We ran DFT-PBEsol on Mg3IrO6 (No. 148) ((0001) biaxial strain, ε = +1%) and found that its volume is 10.9 Å³ per atom.